{"formula": "perovskite thallium nickelate", "xc": "r2SCAN+U", "other spins edge below the valence band top [eV]": 0.58, "other spins edge above the conduction band bottom [eV]": 0.49}
{"formula": "Fe4Pd6ZnAg", "sg": "I4/mmm", "xc": "DFT (PBEsol)", "density of states within about 0.4 eV of the Fermi level [states/eV per atom]": 0.678, "spin polarisation near the Fermi level [%]": -49.93, "shear modulus (Hill average) [GPa]": 72.44, "Young's modulus (Hill average) [GPa]": 191.5, "highest zone-centre vibration of the computed cell [cm⁻¹]": 255.9, "largest spin moment on one atom [μB]": 3.014}
{"formula": "amorphous silicon aluminum oxide (Al/(Si+Al) = 0.36)", "xc": "r2SCAN+rVV10", "remark": "a learned potential made the glass", "electronic dielectric constant": 2.29, "static dielectric constant": 4.97}
{"formula": "beta-strontium disilicide", "sg": "#141", "xc": "r2SCAN+SOC", "remark": "The undoped crystal's own electrons and holes change the coefficient by 10 μV/K or more up to 10²¹ per cm³ at 300 K, up to 10²¹ at 600 K and up to 10²¹ at 900 K, and the second set's often at heavier doping and lower temperature too. Those values, of which some even have their sign reversed, hang on the overlap, and on giving electrons and holes the same relaxation time. r2SCAN can close a real gap. HSE06 gives these bands no gap", "undoped Seebeck coefficient (a, 300 K) [μV/K]": -2, "undoped Seebeck coefficient (a, 600 K) [μV/K]": -3, "undoped Seebeck coefficient (a, 900 K) [μV/K]": -4, "undoped Seebeck coefficient (c, 300 K) [μV/K]": 0, "undoped Seebeck coefficient (c, 600 K) [μV/K]": 2, "undoped Seebeck coefficient (c, 900 K) [μV/K]": 3}
{"formula": "barium zinc manganese selenide (BaZnMnSe3)", "sg": "#63", "xc": "r2SCAN+rVV10", "remark": "without LO-TO splitting", "highest zone-center phonon frequency [cm-1]": 231}
{"formula": "Ti3TaNb2W3Al3", "sg": "#44", "case": "under biaxial strain of +2% in the (001) plane", "xc": "TPSS", "theoretical band gap [eV]": 0.00}
{"formula": "calcium gallium nitride (Ca6GaN5)", "sg": "#193", "xc": "r2SCAN+SOC", "remark": "The undoped crystal's own electrons and holes change the coefficient by 10 μV/K or more up to 10¹⁹ per cm³ at 900 K, and the second set's often at heavier doping and lower temperature too. Those values, of which some even have their sign reversed, hang on the gap, and on giving electrons and holes the same relaxation time. r2SCAN usually makes a gap too narrow", "undoped Seebeck coefficient with scattering by density of states (600 K) [μV/K]": -860, "undoped Seebeck coefficient with scattering by density of states (900 K) [μV/K]": -554}
{"formula": "sodium lanthanum selenide (NaLaSe2)", "sg": "#166", "case": "(11-20)-oriented surface, t_film = 13.0 Å", "xc": "DFT (PBEsol)", "surface electron affinity [eV]": 2.67}
{"formula": "(NH4)3KCu2Cl8·4H2O", "sg": "#81", "xc": "r2SCAN+rVV10 shifted to the HSE06 gap", "refractive index at 589 nm (across c)": 1.68, "refractive index at 589 nm (along c)": 1.64}
{"formula": "tantalum molybdenum nitride (TaMo2N)", "sg": "#12", "xc": "HSE06 hybrid DFT", "volume [Å³/atom]": 13.3}
{"formula": "barium silver fluoride (BaAg2F8)", "sg": "#82", "xc": "r2SCAN meta-GGA", "shear modulus [GPa]": 8.6, "Young's modulus [GPa]": 23.4, "Poisson ratio": 0.36, "density [g/cm³]": 4.90, "hydrostatic bulk modulus [GPa]": 27.4, "universal anisotropy index": 0.49}
{"formula": "Na3Cd2AsO6", "sg": "#12", "case": "V(O) defect, 4i Wyckoff site with reduced coordinates (0.29, 0, 0.7)", "xc": "r2SCAN with HSE06 band edges", "remark": "further charges may be stable", "zero phonon line (hole capture at charge +1) [eV]": 1.86, "relaxation energy (hole capture at charge +1) [eV]": 1.20, "mean phonon energy (hole capture at charge +1) [meV]": 49, "lower bound on the Huang Rhys factor (hole capture at charge +1)": 24.5, "classical barrier to nonradiative capture (hole capture at charge +1) [eV]": 0.09}
{"formula": "BaNbSbO6", "sg": "P-31c", "case": "Si on Sb's site, in the growth that favours it most", "xc": "r2SCAN with HSE06 band edges", "remark": "further charges may be stable", "formation energy with Fermi level in mid gap [eV]": 1.88}
{"formula": "Mg4GaSn intermetallic", "case": "(101)-oriented slab, ~11 Å slab cut parallel to {111} of the cubic parent structure, with Al occupying the outermost Mg sites", "xc": "HSE06 hybrid DFT", "work function [eV]": 3.95}
{"formula": "Pb2GeCdTe4", "sg": "#65", "xc": "DFT (PBEsol)", "formation energy [eV/atom]": -0.22}
{"formula": "Cu4ZnAl", "sg": "C2/m", "case": "+1.5% biaxial strain in the (100) plane", "xc": "r2SCAN meta-GGA", "remark": "doubtful: it relaxed to a cell whose proportions differ from the given one's by over 8%; without LO-TO splitting", "highest zone-center phonon frequency [cm-1]": 298}
{"formula": "trigonal tellurium", "sg": "#152", "case": "V(Te) defect, at the allowed chemical potentials that minimize its formation energy", "xc": "r2SCAN+rVV10 with HSE06 band edges", "remark": "further charges may be stable", "formation energy with Fermi level at valence band top (charge +2) [eV]": 1.63, "formation energy with Fermi level at valence band top (charge +1) [eV]": 1.36, "formation energy with Fermi level at valence band top (charge 0) [eV]": 1.24, "formation energy with Fermi level at valence band top (charge -1) [eV]": 1.48, "formation energy with Fermi level at valence band top (charge -2) [eV]": 1.59}
{"formula": "Ag2WTe4O12", "sg": "#15", "xc": "r2SCAN meta-GGA", "nearest neighbours (W–O) [Å]": 1.76, "nearest neighbours (Te–O) [Å]": 1.85, "nearest neighbours (Ag–O) [Å]": 2.40}
{"formula": "CrSnSeF2", "sg": "#123", "xc": "r2SCAN meta-GGA", "net magnetic moment [μB/atom]": 0.80}
{"formula": "LaNi2SnGe", "sg": "P4/nmm", "xc": "r2SCAN meta-GGA", "electrons per atom (filled shells, Sn 5s)": 1.3, "band centre from the Fermi level (filled shells, Sn 5s) [eV]": -7.89, "electrons per atom (filled shells, Sn 5p)": 2.8, "band centre from the Fermi level (filled shells, Sn 5p) [eV]": -3.46, "electrons per atom (filled shells, Ge 4s)": 1.4, "band centre from the Fermi level (filled shells, Ge 4s) [eV]": -8.93}
{"formula": "HfFeAl2", "sg": "Pnma", "xc": "r2SCAN meta-GGA", "sizes of spin moments (with spin-orbit coupling, Fe) [μB]": 1.91, "net spin moment (with spin-orbit coupling) [μB per formula unit]": 0.18}
{"formula": "tin hafnium oxide (SnHfO3)", "sg": "#160", "case": "under biaxial strain of -4.5% in the (0001) plane", "xc": "DFT-LDA", "static dielectric constant": 28.1}
{"formula": "GdCuPb", "sg": "P63mc", "xc": "r2SCAN meta-GGA", "remark": "metallic, and in good metals electrons carry most of the heat", "bulk over shear modulus": 1.54, "longitudinal sound speed [km/s]": 3.67, "transverse sound speed [km/s]": 2.17, "mean sound speed [km/s]": 2.40, "Debye temperature [K]": 252, "minimum lattice thermal conductivity [W/(m K)]": 0.55}
{"formula": "amorphous zinc indium silicon oxide (Zn0.77In0.13Si0.1O1.165)", "xc": "r2SCAN+rVV10", "remark": "a learned potential made the glass", "electronic dielectric constant": 3.95, "static dielectric constant": 11.8}
{"formula": "Y4NiPd3 intermetallic", "sg": "#6", "xc": "r2SCAN meta-GGA", "field gradient Vzz (Ni) [×10²¹ V/m²]": -3.31, "field gradient's asymmetry (Ni)": 0.47, "quadrupole coupling size (Ni) [MHz]": 13.0, "highest NQR line (Ni) [MHz]": 6.72}
{"formula": "Ba2OI2", "sg": "Ibam", "xc": "r2SCAN+rVV10", "electron mass (along c) [m_e]": 0.42, "electron mass (along b) [m_e]": 0.49, "electron mass (along a) [m_e]": 0.80}
{"formula": "C18H12Dy2O14", "sg": "#2", "xc": "r2SCAN+rVV10 shifted to the HSE06 gap", "refractive index at long wavelengths": 1.73, "electronic permittivity": 2.99, "refractive index at 589 nm": 1.77, "birefringence at long wavelengths": 0.199, "birefringence at 589 nm": 0.232, "Abbe number": 25}
{"formula": "cesium cobalt chloride (Cs4CoCl6)", "sg": "#9", "xc": "r2SCAN+U+rVV10", "mean Bader basin volume (Cs) [Å³]": 39.1, "mean Bader basin volume (Co) [Å³]": 12.6, "mean Bader basin volume (Cl) [Å³]": 36.7}
{"formula": "lanthanum nickel silicide (LaNi3Si2)", "sg": "#194", "case": "(10-10)-oriented surface, t_film = 3.4 Å", "xc": "r2SCAN meta-GGA", "mean distance to the nearest neighbour [Å]": 2.351, "distance between the film's outermost nuclei [Å]": 2.003, "shortest distance between two atoms [Å]": 2.236}
{"formula": "Sc4NiPdCu2 intermetallic", "sg": "#166", "xc": "r2SCAN meta-GGA", "interband ε2 (0.5 eV)": 47, "interband ε2 (0.75 eV)": 16, "interband ε2 (1 eV)": 12, "interband ε2 (1.25 eV)": 6.1, "interband ε2 (1.5 eV)": 5.0, "interband ε2 (2 eV)": 6.6}
{"formula": "barium strontium lanthanum selenide (BaSr2LaSe4)", "sg": "#10", "xc": "r2SCAN+rVV10", "mean Bader charge (Ba) [e]": 1.34, "mean Bader charge (Sr) [e]": 1.46, "mean Bader charge (La) [e]": 1.70, "mean Bader charge (Se) [e]": -1.49}
{"formula": "Fe5Ni5Cu2 intermetallic", "sg": "#12", "xc": "r2SCAN meta-GGA", "net magnetic moment [μB/atom]": 1.50}